Sc₂IrCu (P4/mmm) by DFT (r2SCAN) → energy above the hull (EAH) 22 meV atom⁻¹, cohesion energy 5.49 eV atom⁻¹, density of states at the Fermi level 0.54 per eV per atom, bare linear specific-heat coefficient γb 5.12 mJ/(mol K²), density 8.58 g/cm^3, SOC-corrected formation energy -0.710 eV atom⁻¹
La₃ZrAs₄ (Cmmm) by r²SCAN+rVV10 → energy above the hull (EAH) 53 meV atom⁻¹, cohesion energy 5.53 eV atom⁻¹, density of states at the Fermi level 0.27 per eV per atom, bare linear specific-heat coefficient γb 5.04 mJ/(mol K²), density 6.30 g/cm^3
SrNiOsP2 (I-4m2) by DFT (r2SCAN) → energy above the hull (EAH) 19 meV atom⁻¹, cohesion energy 5.07 eV atom⁻¹, density of states at the Fermi level 0.58 per eV per atom, bare linear specific-heat coefficient γb 6.80 mJ/(mol K²), density 7.46 g/cm^3, SOC-corrected formation energy -0.792 eV atom⁻¹
HoReB₄ (Pbam) by DFT (r2SCAN) (remark: 4f levels left out) → energy above the hull (EAH) 0.0 meV atom⁻¹, density of states at the Fermi level 0.25 per eV per atom, bare linear specific-heat coefficient γb 3.60 mJ/(mol K²), density 10.66 g/cm^3, SOC-corrected formation energy -0.654 eV atom⁻¹
Mn₃Co (Immm) by DFT (r2SCAN) → energy above the hull (EAH) 46 meV atom⁻¹, cohesion energy 3.73 eV atom⁻¹, density of states at the Fermi level 0.49 per eV per atom, bare linear specific-heat coefficient γb 4.60 mJ/(mol K²), density 7.18 g/cm^3
Ti₃Pt₄Al (Pmma) by DFT (r2SCAN) → energy above the hull (EAH) 46 meV atom⁻¹, cohesion energy 6.03 eV atom⁻¹, density of states at the Fermi level 0.65 per eV per atom, bare linear specific-heat coefficient γb 12.16 mJ/(mol K²), density 12.97 g/cm^3, SOC-corrected formation energy -0.973 eV atom⁻¹
Sr₂Ce₂Ge₂O (I4/mmm) by DFT (r2SCAN) → energy above the hull (EAH) 0.0 meV atom⁻¹, cohesion energy 4.62 eV atom⁻¹, density of states at the Fermi level 0.55 per eV per atom, bare linear specific-heat coefficient γb 9.10 mJ/(mol K²), density 5.31 g/cm^3
Mg₂Ag₄Au₃ (C2/m) by DFT (r2SCAN) → energy above the hull (EAH) 30 meV atom⁻¹, cohesion energy 3.06 eV atom⁻¹, density of states at the Fermi level 0.25 per eV per atom, bare linear specific-heat coefficient γb 5.40 mJ/(mol K²), density 11.39 g/cm^3, SOC-corrected formation energy -0.271 eV atom⁻¹
Y₃MgZn₄ (R-3m) by DFT (r2SCAN) → energy above the hull (EAH) 35 meV atom⁻¹, cohesion energy 2.84 eV atom⁻¹, density of states at the Fermi level 0.53 per eV per atom, bare linear specific-heat coefficient γb 10.08 mJ/(mol K²), density 5.37 g/cm^3
Fe6Pd12N (R-3m) by DFT (r2SCAN) → energy above the hull (EAH) 47 meV atom⁻¹, cohesion energy 4.43 eV atom⁻¹, density of states at the Fermi level 0.55 per eV per atom, bare linear specific-heat coefficient γb 24.5 mJ/(mol K²), density 10.33 g/cm^3
ZrTaOs (Imma) by DFT (r2SCAN) → energy above the hull (EAH) 12 meV atom⁻¹, cohesion energy 7.71 eV atom⁻¹, density of states at the Fermi level 0.73 per eV per atom, bare linear specific-heat coefficient γb 5.19 mJ/(mol K²), density 13.9 g/cm^3, SOC-corrected formation energy -0.470 eV atom⁻¹
Zr₂ZnAl (P4/mmm) by DFT (r2SCAN) → energy above the hull (EAH) 64 meV atom⁻¹, cohesion energy 4.49 eV atom⁻¹, density of states at the Fermi level 0.86 per eV per atom, bare linear specific-heat coefficient γb 8.08 mJ/(mol K²), density 6.09 g/cm^3
Ca₄Pd₃ (C2/m) by DFT (r2SCAN) → energy above the hull (EAH) 60 meV atom⁻¹, cohesion energy 3.52 eV atom⁻¹, density of states at the Fermi level 0.49 per eV per atom, bare linear specific-heat coefficient γb 8.05 mJ/(mol K²), density 4.36 g/cm^3
Rh3Zn2Si (Cmmm) by DFT (r2SCAN) → energy above the hull (EAH) 0.0 meV atom⁻¹, cohesion energy 4.68 eV atom⁻¹, density of states at the Fermi level 0.22 per eV per atom, bare linear specific-heat coefficient γb 3.18 mJ/(mol K²), density 9.98 g/cm^3
MgTi₂Rh₃ (P4/mmm) by DFT (r2SCAN) → energy above the hull (EAH) 6 meV atom⁻¹, cohesion energy 5.39 eV atom⁻¹, density of states at the Fermi level 0.59 per eV per atom, bare linear specific-heat coefficient γb 8.40 mJ/(mol K²), density 8.01 g/cm^3
Ti₆Co₂Ir (Immm) by DFT (r2SCAN) → energy above the hull (EAH) 76 meV atom⁻¹, cohesion energy 5.34 eV atom⁻¹, density of states at the Fermi level 0.93 per eV per atom, bare linear specific-heat coefficient γb 19.80 mJ/(mol K²), density 7.30 g/cm^3, SOC-corrected formation energy -0.379 eV atom⁻¹
SrPt₄Ga₆ (P-6m2) by DFT (r2SCAN) → energy above the hull (EAH) 8 meV atom⁻¹, cohesion energy 4.54 eV atom⁻¹, density of states at the Fermi level 0.38 per eV per atom, bare linear specific-heat coefficient γb 9.8 mJ/(mol K²), density 11.19 g/cm^3, SOC-corrected formation energy -0.747 eV atom⁻¹
La6As2P3S (C2/m) by r²SCAN+rVV10 → energy above the hull (EAH) 6 meV atom⁻¹, cohesion energy 5.73 eV atom⁻¹, density of states at the Fermi level 0.20 per eV per atom, bare linear specific-heat coefficient γb 5.6 mJ/(mol K²), density 5.51 g/cm^3
Ni₄CuN (C2/c) by DFT (r2SCAN) → energy above the hull (EAH) 51 meV atom⁻¹, cohesion energy 4.51 eV atom⁻¹, density of states at the Fermi level 0.56 per eV per atom, bare linear specific-heat coefficient γb 7.92 mJ/(mol K²), density 8.56 g/cm^3
Mg16CoAl12 (Cm) by DFT (r2SCAN) → energy above the hull (EAH) 56 meV atom⁻¹, cohesion energy 2.60 eV atom⁻¹, density of states at the Fermi level 0.35 per eV per atom, bare linear specific-heat coefficient γb 24.1 mJ/(mol K²), density 2.31 g/cm^3
TiNi4Zn5 (P4/mmm) by DFT (r2SCAN) → energy above the hull (EAH) 58 meV atom⁻¹, cohesion energy 3.31 eV atom⁻¹, density of states at the Fermi level 0.44 per eV per atom, bare linear specific-heat coefficient γb 10.4 mJ/(mol K²), density 8.22 g/cm^3
L11 PdAg (R-3m) by DFT (r2SCAN) → energy above the hull (EAH) 0.0 meV atom⁻¹, cohesion energy 3.56 eV atom⁻¹, density of states at the Fermi level 0.48 per eV per atom, bare linear specific-heat coefficient γb 2.28 mJ/(mol K²), density 11.15 g/cm^3
Hf₂TiAgN (P4/mmm) by DFT (r2SCAN) → energy above the hull (EAH) 75 meV atom⁻¹, cohesion energy 5.83 eV atom⁻¹, density of states at the Fermi level 0.37 per eV per atom, bare linear specific-heat coefficient γb 4.40 mJ/(mol K²), density 10.86 g/cm^3, SOC-corrected formation energy -0.817 eV atom⁻¹
Mg₂Ag₇Sn₂ (C2/m) by DFT (r2SCAN) → energy above the hull (EAH) 74 meV atom⁻¹, cohesion energy 2.75 eV atom⁻¹, density of states at the Fermi level 0.26 per eV per atom, bare linear specific-heat coefficient γb 6.8 mJ/(mol K²), density 8.04 g/cm^3, SOC-corrected formation energy -0.021 eV atom⁻¹
V₅WMo₆ (Immm) by DFT (r2SCAN) → energy above the hull (EAH) 3 meV atom⁻¹, cohesion energy 5.55 eV atom⁻¹, density of states at the Fermi level 0.53 per eV per atom, bare linear specific-heat coefficient γb 15.0 mJ/(mol K²), density 9.64 g/cm^3, SOC-corrected formation energy -0.125 eV atom⁻¹
SrMg₂Si₂ (P2₁/m) by DFT (r2SCAN) → energy above the hull (EAH) 44 meV atom⁻¹, cohesion energy 3.25 eV atom⁻¹, density of states at the Fermi level 0.15 per eV per atom, bare linear specific-heat coefficient γb 1.75 mJ/(mol K²), density 2.79 g/cm^3
Sc₃Cu₄Ge₂ (P-62m) by DFT (r2SCAN) → energy above the hull (EAH) 4 meV atom⁻¹, cohesion energy 4.50 eV atom⁻¹, density of states at the Fermi level 0.47 per eV per atom, bare linear specific-heat coefficient γb 9.99 mJ/(mol K²), density 6.23 g/cm^3
LaSnSb₂ (P4/mmm) by r²SCAN+rVV10 → energy above the hull (EAH) 107 meV atom⁻¹, cohesion energy 4.00 eV atom⁻¹, density of states at the Fermi level 0.57 per eV per atom, bare linear specific-heat coefficient γb 5.36 mJ/(mol K²), density 7.47 g/cm^3, SOC-corrected formation energy -0.677 eV atom⁻¹
HfCoNiSn (F-43m) by DFT (r2SCAN) → energy above the hull (EAH) 131 meV atom⁻¹, cohesion energy 5.13 eV atom⁻¹, density of states at the Fermi level 0.40 per eV per atom, bare linear specific-heat coefficient γb 3.80 mJ/(mol K²), density 11.32 g/cm^3, SOC-corrected formation energy -0.379 eV atom⁻¹
Mg2CuAg (P4/mmm) by DFT (r2SCAN) → energy above the hull (EAH) 30 meV atom⁻¹, cohesion energy 2.68 eV atom⁻¹, density of states at the Fermi level 0.27 per eV per atom, bare linear specific-heat coefficient γb 2.56 mJ/(mol K²), density 5.50 g/cm^3
Ni5S8 (F-43m) by DFT (r2SCAN) → energy above the hull (EAH) 59 meV atom⁻¹, cohesion energy 4.01 eV atom⁻¹, density of states at the Fermi level 0.41 per eV per atom, bare linear specific-heat coefficient γb 12.6 mJ/(mol K²), density 4.42 g/cm^3
Fe₁₄ZnSi (P4/mmm) by DFT (r2SCAN) → energy above the hull (EAH) 16 meV atom⁻¹, cohesion energy 4.52 eV atom⁻¹, density of states at the Fermi level 0.55 per eV per atom, bare linear specific-heat coefficient γb 21.0 mJ/(mol K²), density 7.76 g/cm^3